Computed values

According to DFT-r2SCAN, Hf2Ni9As (P4/mmm) has a DOS at EF of 0.32 per eV per atom.
At the DFT-HSE06 level, N₃SiSr₃ (R-3, #148) shows a theoretical direct band gap of 0.792 eV.
According to DFT-r2SCAN, a complex of a Cu-for-Ga substitution and H in an interstitial position in zinc-blende AsGa (F-43m, #216) has a trap level Et − Ev (0/−) of 0.12 eV.
At the DFT-r2SCAN level, Nb5W (Cmmm) shows an interband imaginary permittivity ε″ at 0.5 eV of 55, an interband imaginary permittivity ε″ at 0.75 eV of 18, an interband imaginary permittivity ε″ at 1 eV of 13, an interband imaginary permittivity ε″ at 1.25 eV of 14, an interband imaginary permittivity ε″ at 1.5 eV of 16 and an interband imaginary permittivity ε″ at 2 eV of 21.
At the DFT-r2SCAN level, CaGa₆ (P4/mmm, #123) shows an optical dielectric constant (real part, 633 nm) of -1.1 and an imaginary dielectric function ε2(633 nm) of 35.
According to DFT-HSE06, C₂SSeV₄ (P-6m2, #187) has a lowest zone-centre optic mode frequency (negative when imaginary) of 115.2 cm-1.
At the r²SCAN, for the best-conducting or the mean polarisation level, HfMoSi (Pnma, #62) (remark: above a zero of ε1 at 1.13 eV that is too damped to count) shows a lowest plasmon energy (best-conducting or mean polarization) of 20.93 eV.
At the DFT-HSE06 level, a complex of a Zn-for-Al substitution and Cu in an interstitial position in α-Al₂O₃ (remark: the host may rearrange around Zn_Al–Cu_i(-2); Zn_Al–Cu_i can rearrange into a lower defect) shows a total magnetisation (charge state -2) of 0 μ_B.
According to DFT-r2SCAN, MgRuSc₄ (P4/mmm, #123) has a Bader partial charge averaged over Sc sites of 0.77 e, a Bader partial charge averaged over Mg sites of -0.73 e and a Bader partial charge averaged over Ru sites of -2.34 e.
At the r²SCAN+rVV10 level, amorphous Ge24Te44S32 (remark: a learned potential made the glass; the alloy has partly unmixed) shows a specific heat capacity in the harmonic approximation at 500 K of 0.290 kJ/(kg K) and a specific heat capacity in the harmonic approximation at 600 K of 0.292 kJ/(kg K).
At the MACE-MPA-0 (machine-learned potential) level, V4Mo3 (R-3m) shows a lowest zone-centre optic mode frequency (negative when imaginary) of 168.4 cm-1.
At the DFT-r2SCAN level, CuGa₂Hf₂ (C2/m, #12) shows an electric field gradient Vzz at Cu of 1.71 ×10²¹ V/m², an asymmetry parameter η of the Cu EFG tensor of 0.03, an abs(CQ) for Cu of 9.11 MHz and a highest-frequency Cu NQR line of 4.55 MHz.
According to DFT-HSE06, Cr on Zr's site in HfZrO4 (Cmmm) has a trap level Et − Ev (−/2−) of 4.51 eV and a trap depth Ec − Et (−/2−) of 0.80 eV.
At the r²SCAN+rVV10 level, TaTe₄Ti (C2/m, #12) shows a mean interband ε″ (800–2500 nm) of 17.
According to r²SCAN+rVV10, R-3m Ti₅Al₂C₃(0001) on a Pnma MoO₃(100) substrate has a closest atomic contact across the interface of 1.95 angstrom and an interface dipole (ID) of -1.68 eV.
At the OFR2 level, a W-for-Ta substitution in InO₄Ta (C2/m, #12) (substituted fraction x = 1/6) shows a net spin magnetic moment per cell of 1 μ_B and a maximum local spin moment of 0.705 μ_B.
According to r²SCAN+rVV10, Te₃Y (Cmcm, #63) has an average phonon frequency of the Y atoms of 123 cm-1 and an average phonon frequency of the Te atoms of 99 cm-1.
At the DFT-r2SCAN level, B₃O₁₅P₃PbSr₂ (C2, #5) shows a lattice parameter a of 11.92 angstrom, a lattice parameter b of 6.884 angstrom, a lattice parameter c of 6.848 angstrom, a ρ_calc of 4.421 g/cm^3, a nearest-neighbor distance averaged over all atoms of 1.613 angstrom and a cell angle beta (conventional cell) of 90.03 °.
According to DFT-r2SCAN, a complex of a Ca-for-Al substitution and a N monovacancy in 2H-AlN has a trap level Et − Ev (2+/+) of 0.90 eV, a trap level Et − Ev (+/0) of 1.27 eV, a trap level Et − Ev (0/−) of 4.00 eV and a trap level Et − Ev (−/2−) of 4.72 eV.
At the DFT-r2SCAN level, HoAuSn (F-43m) (at 300 K) shows a wavenumber below which modes carry 50% of the heat in a polycrystal with 100 nm grains of 62 cm-1 and a wavenumber below which modes carry 90% of the heat in a polycrystal with 100 nm grains of 125 cm-1.
At the HSE06+SOC level, electrons as charge carriers in AsMgPSn (I2₁2₁2₁, #24) shows a thermopower at 600 K for a doping level of 1e+18 cm⁻³ of -336 μV K⁻¹, a thermopower at 600 K for a doping level of 1e+19 cm⁻³ of -161 μV K⁻¹ and a thermopower at 600 K for a doping level of 1e+20 cm⁻³ of -117 μV K⁻¹.
At the MN15 level, CaTa2O6 (P4/mmm) shows a theoretical direct band gap of 5.958 eV.
At the DFT-r2SCAN level, the S 2p core level of 1T-S₂Ti (P-3m1, #164) (reference: 2H-TaS2, in space group 194) shows a binding energy relative to the valence band maximum of 160.73 eV, a BE shift of -0.08 eV, a ΔBE (initial-state contribution) of -0.15 eV and a screening contribution to ΔEB of 0.07 eV.
At the r²SCAN+rVV10 level, Cr₈MnTe₁₆Zn₃ (R3m, #160) shows a minimum zinc–tellurium bond distance d_min of 2.64 angstrom, a minimum manganese–tellurium bond distance d_min of 2.67 angstrom and a minimum chromium–tellurium bond distance d_min of 2.74 angstrom.